Simulation summary

DFT (r2SCAN) run on PtInSn (space group #216) finished: 5d-projected electron count per Pt site in the occupied bands = 9.0, EF-referenced center of mass of the occupied Pt 5d partial DOS = -3.73 eV, 5s-projected electron count per In site in the occupied bands = 1.2, EF-referenced center of mass of the occupied In 5s partial DOS = -5.99 eV, 5p-projected electron count per In site in the occupied bands = 1.9, EF-referenced center of mass of the occupied In 5p partial DOS = -4.03 eV
DFT (r2SCAN) run on Pd₁₅AgBi₄ (space group #123) finished: ρ × λ (worst axis) = 60.9 ×10⁻¹⁶ Ω m²
DFT (r2SCAN) run on Li₃AgH₄ (space group #31) finished: effective electron mass in the b direction = 0.35 mₑ, me*[100] = 0.39 mₑ, electron effective mass along the c axis = 0.89 mₑ
r²SCAN+rVV10 run on C₁₃H₇ClF₃NO₂S (space group #2) finished: electric field gradient Vzz at N = -2.05 ×10²¹ V/m², (Vxx − Vyy)/Vzz at the N site = 0.37, N quadrupolar coupling constant CQ (absolute value) = 1.01 MHz, highest zero-field quadrupole resonance frequency of the N nuclei = 0.855 MHz, electric field gradient Vzz at S = -21.1 ×10²¹ V/m², (Vxx − Vyy)/Vzz at the S site = 0.92
hybrid DFT (HSE06) run on Na₃LiTeO₅ (space group #2) finished: calculated direct band gap = 4.40 eV, calculated Eg^SOC = 4.31 eV, calculated spin-orbit-corrected direct band-gap energy = 4.40 eV
PET-MAD-S 1.6 (machine-learned potential) run on Ga₂BN₂P (space group #44), +2% uniaxial strain along [001], other dimensions held finished: elastic strain energy = 4.362 meV per atom, uniaxial normal stress (compression negative) = 5.997 GPa
DFT (r2SCAN) run on CaSe₂ (space group #140), at 300 K finished: cubic-to-harmonic force ratio in percent at classical thermal displacements = 19, percent of heat-carrying phonon scattering due to four-phonon processes = 7, percentage of lattice thermal conductivity from wave-like tunnelling = 4
DFT (r2SCAN) run on BaSr₃Zr₄O₁₂ (space group #6) finished: C44 = 89.7 GPa, C55 = 85.4 GPa, C66 = 86.3 GPa, C15 = -0.5 GPa, C25 = -4.0 GPa, C35 = -5.0 GPa
DFT (r2SCAN) run on LaNiAl2 (space group Cmcm) (remark: metallic, and in good metals electrons carry most of the heat) finished: electronic thermal conductivity LσT at 300 K (Wiedemann–Franz) = 25 W/m-K, Pugh's ductility index (B/G) = 1.79, longitudinal wave velocity = 5.22 km s⁻¹, transverse sound velocity = 2.95 km s⁻¹, mean sound velocity vm = 3.28 km s⁻¹, Debye temperature TD = 361 K, minimum lattice contribution to the thermal conductivity = 0.84 W/m-K
r²SCAN+rVV10 run on C₁₂H₁₃N₃O₄S (space group #2) finished: cell volume per atom = 9.5 Å3/atom
r²SCAN+rVV10 run on SnGe6Te8 (space group R-3) finished: DOS at the Fermi level (SOC included) = 0.09 per eV per atom
DFT (r2SCAN) run on MgScO(BO₃) (space group #26) (remark: signs depend on the cell's orientation) finished: lattice contribution to the linear electro-optic coefficient r33 = -1.48 pm/V, lattice contribution to the linear electro-optic coefficient r51 = 0.36 pm/V, lattice contribution to the linear electro-optic coefficient r42 = -0.67 pm/V, lattice contribution to the linear electro-optic coefficient r13 = 0.19 pm/V, lattice contribution to the linear electro-optic coefficient r23 = -0.03 pm/V